Simulation summary

tetragonal SnPbS<sub>2</sub> (P4/mmm) / MACE-MPA-0 (machine-learned potential) / volume of the conventional unit cell (4 atoms): 104.6 Å³ / volume per atom: 26.16 Å³
tetragonal CuPTe3 (P4_2/mnm, No. 136) / MACE-MPA-0 (machine-learned potential) / unit-cell volume: 591.7 Å³ / number of formula units Z: 4
La2PtSi6 (Amm2) / PBEsol / unit-cell volume (Z = 2): 359.7 Å³ / volume per atom: 19.98 Å³
triclinic Sn<sub>2</sub>Zn<sub>2</sub>As<sub>3</sub>Sb (P1) / r2SCAN / conventional cell volume: 214.3 Å³ / number of atoms in the cell: 8
tetragonal InZn<sub>2</sub>Sb<sub>2</sub> (I4/mmm) / PBEsol / volume of the unit cell (10 atoms): 237.0 Å³ / volume per atom: 23.70 Å³
NaReO4 (P6222) / PBE / cell volume V (Z = 3): 377.6 Å³
orthorhombic Sn<sub>6</sub>Cr<sub>2</sub>Ti (C222) / PBE (remark: doubtful) / cell volume V: 381.2 Å³ / number of atoms in the cell: 18
triclinic Al<sub>2</sub>K<sub>2</sub>SeS<sub>3</sub> (P1) / r2SCAN / unit cell volume (8 atoms): 250.4 Å³ / volume per atom: 31.30 Å³
monoclinic Hf<sub>3</sub>ScC<sub>3</sub> (P2/m) / r2SCAN+rVV10 / unit cell volume (28 atoms): 400.4 Å³ / volume per atom: 14.30 Å³
hexagonal TaMoSe<sub>4</sub> (P-6m2) / LDA / unit-cell volume: 120.5 Å³ / number of formula units Z: 1
tetragonal GaZn<sub>2</sub>PN<sub>4</sub> (I-4) / r2SCAN+D4 / unit cell volume: 167.7 Å³ / number of formula units Z: 2 / volume per atom: 10.48 Å³
half-Heusler NiMnAs / PBE / conventional cell volume (12 atoms): 179.6 Å³
orthorhombic SnIn<sub>2</sub>ZnO<sub>6</sub> (Pcca) / r2SCAN+rVV10 / conventional cell volume (80 atoms): 981.6 Å³ / volume per atom: 12.27 Å³
BaAlSnH (P3m1) / PET-OMat-S (machine-learned potential) / conventional cell volume: 98.79 Å³ / number of atoms in the cell: 4
monoclinic Cu<sub>8</sub>Pt<sub>3</sub>NiCo<sub>2</sub> (C2) / MACE-MPA-0 (machine-learned potential) / volume of the conventional unit cell (Z = 2): 355.6 Å³
layered TiLiO<sub>2</sub> (R-3m) / PBEsol / unit cell volume (hexagonal axes): 106.1 Å³ / number of atoms in the cell: 12 / volume per atom: 8.838 Å³